Calculated properties

1. In4NPAs2 (space group P3m1), at 4 GPa: r2SCAN length of lattice vector a 4.011 Å, c-axis lattice parameter 13.28 Å, mass per unit volume 5.869 g cm⁻³, average nearest-neighbour interatomic distance 2.402 Å, shortest P–X distance (X in the first shell) 2.484 Å, longest P bond length in the first coordination shell 2.507 Å